DFT results

* monazite-type BiPO4 [P21/c], Pm on Bi's site, in the growth that favours it most: r2SCAN with HSE06 band edges energy of formation for net charge 0 with the electron chemical potential at the VBM 0.02 eV
* Ba5 Cl1 O15 Re3 [P6<sub>3</sub>cm], O monovacancy (V<sub>O</sub>), position 12d, fractional coordinates 0.13, 0.39, 0.94, growth limit with the lowest E<sub>form</sub> for this defect: r2SCAN with HSE06 band edges (remark: further charges may be stable) energy of formation for net charge +2 with the electron chemical potential at the VBM -4.83 eV, energy of formation for net charge +1 with the electron chemical potential at the VBM -2.61 eV, energy of formation for net charge 0 with the electron chemical potential at the VBM 0.38 eV
* tetragonal perovskite strontium stannate, Sr-site La (La<sub>Sr</sub>), under the most favorable growth conditions for the defect: r2SCAN with HSE06 band edges energy of formation for net charge +1 with the electron chemical potential at the VBM -3.05 eV, energy of formation for net charge 0 with the electron chemical potential at the VBM 0.42 eV
* Ge3 O4 [P4<sub>2</sub>/mbc], O-site Cl (Cl<sub>O</sub>), 8g site at (0.33, 0.83, 0.25), under growth conditions most favorable to the defect: r2SCAN with HSE06 band edges energy of formation for net charge 0 with the electron chemical potential at the VBM 2.91 eV, energy of formation for net charge -1 with the electron chemical potential at the VBM 5.40 eV
* sphene (calcium titanium silicate) [C2/c], Ti-site Fe (Fe<sub>Ti</sub>), under the most favorable growth conditions for the defect: r2SCAN with HSE06 band edges (remark: further charges may be stable) energy of formation for net charge -1 with the electron chemical potential at the VBM 3.04 eV, energy of formation for net charge -2 with the electron chemical potential at the VBM 7.22 eV
* Ba4 O19 Sb6 [I23], O-site F (F<sub>O</sub>), lattice site 2a (0 0 0), growth environment most favourable for its incorporation: r2SCAN with HSE06 band edges (remark: further charges may be stable) energy of formation for net charge +1 with the electron chemical potential at the VBM -2.79 eV, energy of formation for net charge 0 with the electron chemical potential at the VBM -0.07 eV
* tetragonal barium yttrium tantalate, Ta monovacancy (V<sub>Ta</sub>), under the most favorable growth conditions for the defect: r2SCAN with HSE06 band edges (remark: further charges may be stable) energy of formation for net charge -3 with the electron chemical potential at the VBM 12.79 eV, energy of formation for net charge -5 with the electron chemical potential at the VBM 16.78 eV
* Ag2 Ba1 Mg1 O8 V2 [P-3], Mg-site Al (Al<sub>Mg</sub>), Δμ from equilibrium with the host's decomposition products: r2SCAN with HSE06 band edges (remark: further charges may be stable) energy of formation for net charge +1 with the electron chemical potential at the VBM -1.71 eV, energy of formation for net charge 0 with the electron chemical potential at the VBM 1.66 eV